DFT results

| formula | symmetry | functional | abs(CQ) for In [MHz] | highest ν_NQR(In) [MHz] | Ga-site Vzz [×10²¹ V/m²] | gallium electric field gradient (EFG) asymmetry parameter | abs(CQ) for Ga [MHz] | highest ν_NQR(Ga) [MHz] |
|---|---|---|---|---|---|---|---|---|
| SrInGa | C2/m | r²SCAN | 62.8 | 10.2 | -0.76 | 0.00 | 3.14 | 1.57 |